Calculated properties

At the linear response in r²SCAN level, 1H-CaAlSi shows an electron-phonon coupling constant λ (r2SCAN) of 0.85.